huntite-type Al₃B₄DyO₁₂ was studied in harmonic phonons in HSE06 (as a correction to r2SCAN's), where its ⟨ω_ph⟩ (HSE06) equals 587.9 cm-1, its harmonic ZPVE at the HSE06 level equals 109.3 meV/atom, its lowest phonon frequency at cell-doubling wavevectors (HSE06, negative if imaginary) equals 65 cm-1 and its highest phonon wavenumber from the HSE06 hybrid functional equals 1484 cm-1.